Computed values

Calculations on Mg₄LaCd in P4/mmm with GGA-PBEsol yield a bulk modulus of 40 GPa. Calculations on Hf3Al3C in Fd-3m with r²SCAN yield a bulk modulus of 144 GPa.